First-principles data

monoclinic CaRuSi₂ [P2₁/m, no. 11] by r²SCAN -> unit-cell volume 144.4 Å³, number of formula units Z 2